We ran r2SCAN+rVV10 on InTa2Te4 (space group Imm2) and found that its mean interband ε2 from 800 to 2500 nm is 4.0.
When LaTaIr₂Al (space group I4̄m2, No. 119) is calculated with DFT (r2SCAN), the permittivity at 633 nm (ε1) is 0.32 and the permittivity at 633 nm (ε2) is 16.
When the TaSbO₄(010) surface (space group Pnna, No. 52) (a half layer of Sb termination above O, from the bulk band edges) is calculated with hybrid DFT (HSE06), the surface electron affinity is 1.76 eV.
When ZrPtGa (space group P6̄2c, No. 190) is calculated with DFT (r2SCAN), the permittivity at 633 nm (ε1) is 13 and the permittivity at 633 nm (ε2) is 27.
When Sb4AlP5 (space group I-4m2) (on the lattice of In4AlP5) is calculated with DFT (LDA), the density of states within about 0.2 eV of the Fermi level is 0.453 states/eV per atom.
When Ag₂AuSiTe₄ (space group I4̄2m, No. 121) is calculated with r2SCAN+rVV10 (remark: metallic, and in good metals electrons carry most of the heat), the bulk over shear modulus is 4.80, the longitudinal sound speed is 3.23 km/s, the transverse sound speed is 1.30 km/s, the mean sound speed is 1.48 km/s, the Debye temperature is 142 K and the minimum lattice thermal conductivity is 0.34 W/(m K).
When Ge-site Co in D03 Fe₃Ge (1 out of 8) is calculated with optB88-vdW, the density of states within about 0.4 eV of the Fermi level is 0.913 states/eV per atom, the spin polarisation near the Fermi level is -20.19 %, the net spin moment of the cell is 48.63 μB and the largest spin moment on one atom is 2.505 μB.
When NiAuSn (space group I4/mmm, No. 139) (uniaxially strained by -1.5% along [100]) is calculated with DFT (r2SCAN), the volume is 17.2 Å³ per atom.
We ran PET-MAD-S 1.6 (machine-learned potential) on Ta₂Ir (space group I4/mmm, No. 139) and found that its lowest optical phonon at the zone centre (negative if imaginary) is 108.1 cm⁻¹.
When ScVCo (space group Imma, No. 74) is calculated with DFT (r2SCAN), the colour CIELAB (L*) is 81, the colour CIELAB (a*) is 1, the colour CIELAB (b*) is 3 and the colour CIELAB (C*) is 4.
We ran DFT (PBEsol) on Pt₃Sn₂S₂ (space group R3̄m, No. 166) and found that its lowest optical phonon at the zone centre (negative if imaginary) is -34.45 cm⁻¹.
We ran DFT (r2SCAN) on BaRuO4 (space group Pnma) and found that its net magnetic moment is 0.00 μB per atom.
When Rb₅AtCl₄ (space group C2/m, No. 12) is calculated with r2SCAN+rVV10 shifted to the HSE06 gap, the refractive index at long wavelengths is 1.62, the electronic permittivity is 2.61, the refractive index at 589 nm is 1.64, the birefringence at long wavelengths is 0.005, the birefringence at 589 nm is 0.006 and the Abbe number is 35.
We ran DFT (r2SCAN) on AcOsSi₂ (space group P2₁/m, No. 11) and found that its permittivity at 633 nm (ε1) is 6.3 and its permittivity at 633 nm (ε2) is 16.
We ran DFT (r2SCAN) on Si on Sc's site next to a vacancy of Sc in cubic Sc2O3 (space group Ia-3) and found that its lowest energy found relative to the nearest pair (charge -2, 4.92 Å apart) is 0.60 eV and its lowest energy found relative to the nearest pair (charge -2, 4.97 Å apart) is 0.62 eV.
When Zr₂NiRh₅ (space group Pbam, No. 55) is calculated with DFT (r2SCAN), the mean interband ε2 from 800 to 2500 nm is 43.
We ran DFT (r2SCAN) on Sr₂Pt₄AgSi₃ (space group P4̄m2, No. 115) and found that its width of hyperbolic range is 0.00 eV and its mean interband ε2 from 800 to 2500 nm is 34.
We ran r2SCAN+rVV10 on Cu2CdGeTe2Se2 (space group C2) and found that its elastic constant (C46) is -0.4 GPa.
When FeCo₄Pt₃ (space group Immm, No. 71) is calculated with DFT (r2SCAN), the elastic constant (C44) is 126 GPa, the elastic constant (C55) is 117 GPa and the elastic constant (C66) is 131 GPa.
When Th₃ZrC₄ (space group R3̄m, No. 166) is calculated with hybrid DFT (HSE06), the formation energy is -0.41 eV per atom.
We ran r2SCAN+SOC on free carriers (electrons) in rock-salt CsH and found that its Seebeck coefficient at 900 K (doping 1e+18 per cm³) is -660 μV/K, its Seebeck coefficient at 900 K (doping 1e+19 per cm³) is -462 μV/K, its Seebeck coefficient at 900 K (doping 1e+20 per cm³) is -268 μV/K and its Seebeck coefficient at 900 K (doping 1e+21 per cm³) is -103 μV/K.
We ran DFT (r2SCAN) on SrCaN₂ (space group C2/m, No. 12) and found that its mean phonon frequency (Sr) is 131 cm-1, its mean phonon frequency (Ca) is 218 cm-1 and its mean phonon frequency (N) is 404 cm-1.
We ran r2SCAN+rVV10 on C₂₆H₂₆Cd₂N₄O₁₀ (space group P1̄, No. 2) and found that its electrons per atom (filled shells, C 2p) is 2.7, its band centre from the valence band top (filled shells, C 2p) is -4.79 eV, its electrons per atom (filled shells, O 2p) is 4.8 and its band centre from the valence band top (filled shells, O 2p) is -3.20 eV.
When Ta₄Sn (space group C2/m, No. 12) is calculated with DFT (r2SCAN), the volume is 18.7 Å³ per atom.